Computed values

## Y3RhPd2In2Sn (Amm2, no. 38)
r2SCAN results
enthalpy of formation: -0.9 eV/atom

## intermetallic Rh3PdGa2 (P2/m, no. 10)
LDA results
remark: doubtful: it includes the strain energy of another functional's geometry
enthalpy of formation: -0.5 eV/atom